First-principles data

Calculations on VMoAl (Cmcm, orthorhombic) with r2SCAN yield an interband ε2 (0.5 eV) of 47, an interband ε2 (0.75 eV) of 40, an interband ε2 (1 eV) of 41, an interband ε2 (1.25 eV) of 35, an interband ε2 (1.5 eV) of 34 and an interband ε2 (2 eV) of 26.